Computed values

Task: estimate the r2SCAN+rVV10 result for HgAsP (P-1).
Answer: dip position in the reflection spectrum 720 nm and reflectivity at the dip 37 %

Task: estimate the r2SCAN meta-GGA result for LaYAl2 (Amm2).
Answer: dip position in the reflection spectrum 580 nm and reflectivity at the dip 48 %

Q: What does r2SCAN meta-GGA give for pyrochlore ytterbium ruthenate?
A: The dip position in the reflection spectrum is 480 nm and the reflectivity at the dip is 20 %.

Q: What does r2SCAN meta-GGA give for Sn3Pd4MgLa2 (P-4m2)?
A: The dip position in the reflection spectrum is 440 nm and the reflectivity at the dip is 30 %.

Q: What does r2SCAN meta-GGA give for InPt5Sc6 (Cmmm)?
A: The dip position in the reflection spectrum is 430 nm and the reflectivity at the dip is 26 %.

Task: estimate the r2SCAN meta-GGA result for Ti2WZn (P4/mmm).
Answer: dip position in the reflection spectrum 690 nm and reflectivity at the dip 55 %

Task: estimate the r2SCAN meta-GGA result for BiSn4In4 (I4/mmm).
Answer: dip position in the reflection spectrum 740 nm and reflectivity at the dip 83 %

Q: What does r2SCAN meta-GGA give for Sc4Rh2PdGa (R-3m)?
A: The dip position in the reflection spectrum is 460 nm and the reflectivity at the dip is 31 %.

Task: estimate the r2SCAN meta-GGA result for Ra5HO4 (C2/m).
Answer: dip position in the reflection spectrum 700 nm and reflectivity at the dip 1 %

Task: estimate the r2SCAN meta-GGA result for TaVCrRu (P4mm).
Answer: dip position in the reflection spectrum 460 nm and reflectivity at the dip 56 %

Q: What does r2SCAN meta-GGA give for PtCo2Zr (P4/mmm)?
A: The dip position in the reflection spectrum is 420 nm and the reflectivity at the dip is 56 %.

Q: What does r2SCAN+rVV10 give for SiAs2Te4 (R-3m)?
A: The dip position in the reflection spectrum is 690 nm and the reflectivity at the dip is 68 %.

Task: estimate the r2SCAN meta-GGA result for SrMnGa2Ge (P4/mmm).
Answer: dip position in the reflection spectrum 530 nm and reflectivity at the dip 48 %

Q: What does r2SCAN meta-GGA give for In4ZnAg3La2 (P-4m2)?
A: The dip position in the reflection spectrum is 500 nm and the reflectivity at the dip is 45 %.

Task: estimate the r2SCAN meta-GGA result for Zn2AgRu (P4/mmm).
Answer: dip position in the reflection spectrum 450 nm and reflectivity at the dip 43 %

Q: What does r2SCAN meta-GGA give for Ba2Pd6ZnP (R-3m)?
A: The dip position in the reflection spectrum is 520 nm and the reflectivity at the dip is 48 %.

Q: What does r2SCAN meta-GGA give for scandium disilicide (Cmcm)?
A: The dip position in the reflection spectrum is 440 nm and the reflectivity at the dip is 47 %.

Task: estimate the r2SCAN meta-GGA result for AlIr2B2 (I4/mmm).
Answer: dip position in the reflection spectrum 580 nm and reflectivity at the dip 30 %

Q: What does r2SCAN meta-GGA give for CaZn2AlSi (Imm2)?
A: The dip position in the reflection spectrum is 400 nm and the reflectivity at the dip is 54 %.

Task: estimate the r2SCAN meta-GGA result for Al4InAg3Ca2 (P-4m2).
Answer: dip position in the reflection spectrum 450 nm and reflectivity at the dip 48 %

Task: estimate the r2SCAN meta-GGA result for CuHoP2 (P4/nmm).
Answer: dip position in the reflection spectrum 450 nm and reflectivity at the dip 36 %

Q: What does r2SCAN meta-GGA give for GaPdIrSc (F-43m)?
A: The dip position in the reflection spectrum is 470 nm and the reflectivity at the dip is 37 %.

Task: estimate the r2SCAN meta-GGA result for Cu5Zn4 (I4/mmm).
Answer: dip position in the reflection spectrum 470 nm and reflectivity at the dip 55 %

Q: What does r2SCAN meta-GGA give for GaAg4Ca (F-43m)?
A: The dip position in the reflection spectrum is 400 nm and the reflectivity at the dip is 47 %.